{"compound": "intermetallic Ca₄Ir", "space_group": "I4₁/amd, #141", "system": "(0 0 1) surface, 2 Ca termination above Ir", "method": "DFT (r2SCAN)", "tensile surface stress averaged over directions [N/m]": 0.0}
{"compound": "α-niobium hemicarbide", "space_group": "Pnma, #62", "system": "(1 0 1) surface, Nb termination above Nb and Nb", "method": "DFT (r2SCAN)", "tensile surface stress averaged over directions [N/m]": 2.0}
{"compound": "yttrium tungsten nitride (YWN₂)", "space_group": "Pnma, #62", "system": "(1 0 0) surface, N termination above N", "method": "DFT (r2SCAN)", "tensile surface stress averaged over directions [N/m]": -2.7}
{"compound": "YZnGa", "space_group": "P63/mmc", "system": "(10-10) surface, ending in ZnGa over 2 Y", "method": "DFT (r2SCAN)", "tensile surface stress averaged over directions [N/m]": 2.2}